Simulation summary

Q: What does r²SCAN give for LaHg<sub>3</sub> (P6<sub>3</sub>/mmc)?
A: The D(E<sub>F</sub>) is 0.65 per eV per atom.

Task: estimate the r²SCAN result for Cu12Sb4S13 (I-43m).
Answer: D(E<sub>F</sub>) 0.60 per eV per atom

Q: What does r²SCAN give for Ca<sub>3</sub>Ni<sub>2</sub>Zn<sub>9</sub> (Immm)?
A: The D(E<sub>F</sub>) is 0.44 per eV per atom.

Q: What does r²SCAN give for Ba<sub>2</sub>GaSn<sub>2</sub> (Amm2)?
A: The D(E<sub>F</sub>) is 0.43 per eV per atom.

Q: What does r²SCAN give for SrMn<sub>2</sub>P<sub>4</sub> (I4/mmm)?
A: The D(E<sub>F</sub>) is 0.33 per eV per atom.

Q: What does r²SCAN give for ReMnIr<sub>6</sub> (P4/mmm)?
A: The D(E<sub>F</sub>) is 0.61 per eV per atom.

Q: What does r²SCAN give for CoPd<sub>3</sub>Pt<sub>4</sub> (I4/mmm)?
A: The D(E<sub>F</sub>) is 0.89 per eV per atom.

Task: estimate the r²SCAN result for Rh2Pt3 (I4/mmm).
Answer: D(E<sub>F</sub>) 1.28 per eV per atom

Task: estimate the r²SCAN result for ThPtAl4Ge2 (R-3m).
Answer: D(E<sub>F</sub>) 0.29 per eV per atom

Task: estimate the r²SCAN result for Y<sub>4</sub>AuS<sub>2</sub> (Cmcm).
Answer: D(E<sub>F</sub>) 0.44 per eV per atom

Task: estimate the r²SCAN result for BaPdGe<sub>3</sub> (Cmcm).
Answer: D(E<sub>F</sub>) 0.31 per eV per atom

Task: estimate the r²SCAN result for TiNbFeCo (F-43m).
Answer: D(E<sub>F</sub>) 0.69 per eV per atom

Task: estimate the r²SCAN result for Sc3NbCo4 (I4/mmm).
Answer: D(E<sub>F</sub>) 0.39 per eV per atom

Q: What does r²SCAN+rVV10 give for Ag<sub>2</sub>ZnGeTe<sub>4</sub> (I-42m)?
A: The D(E<sub>F</sub>) is 0.029 per eV per atom.

Task: estimate the r²SCAN result for Sr3Zn2Al3 (Cmcm).
Answer: D(E<sub>F</sub>) 0.56 per eV per atom

Task: estimate the r²SCAN result for ZrRuSn (P4/nmm).
Answer: D(E<sub>F</sub>) 0.28 per eV per atom